Computed values

hexagonal Zr<sub>3</sub>NiLiCuAl<sub>3</sub> (P-62c, no. 190) by DFT (PBEsol) -> unit cell volume (Z = 2) 292.2 Å³, volume per atom 16.23 Å³
hexagonal rhenium diboride (P6<sub>3</sub>/mmc, no. 194) by DFT (PBEsol) -> cell volume 54.19 Å³, number of atoms in the cell 6
orthorhombic Si<sub>2</sub>Se (Imma, no. 74) by r2SCAN meta-GGA -> cell volume V (Z = 4) 301.7 Å³
monoclinic TiNbN<sub>2</sub> (C2/m, no. 12) by DFT (PBEsol) -> volume of the conventional unit cell 237.8 Å³, number of atoms in the cell 24
rhombohedral CsCO<sub>3</sub> (R-3c, no. 167) by DFT-LDA -> unit cell volume (hexagonal axes) 644.6 Å³, number of atoms in the cell 30
orthorhombic chromium vanadate by r2SCAN+U -> unit cell volume (Z = 4) 276.2 Å³, volume per atom 11.51 Å³
trigonal ScAl<sub>5</sub>B<sub>2</sub>N<sub>8</sub> (P3m1, no. 156) by LAK -> cell volume (16 atoms) 159.0 Å³
C40 tantalum disilicide by r2SCAN meta-GGA -> cell volume 129.6 Å³, number of atoms in the cell 9
triclinic Zr<sub>11</sub>VO<sub>24</sub> (P1, no. 1) by r2SCAN+U -> cell volume (Z = 1) 421.6 Å³
monoclinic InAl<sub>2</sub>P<sub>2</sub>Sb (Cm, no. 8) by DFT-LDA -> unit cell volume 287.6 Å³, number of formula units Z 2, volume per atom 23.97 Å³
tetragonal NaLi<sub>3</sub>Ga<sub>4</sub>S<sub>8</sub> (P-4, no. 81) by PET-MAD-S 1.6 (machine-learned potential) -> unit cell volume 334.9 Å³, number of formula units Z 1, volume per atom 20.93 Å³
trigonal TaTi<sub>3</sub>Bi<sub>2</sub>P<sub>2</sub> (P3m1, no. 156) by r2SCAN meta-GGA -> unit cell volume (Z = 1) 151.5 Å³
NaBa4Mn2O9 (P321) by r2SCAN+U -> conventional cell volume 717.6 Å³, number of atoms in the cell 48
monoclinic Na<sub>2</sub>NiTiO<sub>4</sub> (P2/m, no. 10) by r2SCAN+U -> volume of the unit cell 83.68 Å³, number of formula units Z 1
chalcopyrite NaPN<sub>2</sub> (I-42d, no. 122) by r2SCAN meta-GGA -> unit-cell volume (16 atoms) 172.5 Å³, volume per atom 10.78 Å³
Si2GeC (P-4m2) by MACE-MPA-0 (machine-learned potential) -> unit-cell volume (4 atoms) 59.44 Å³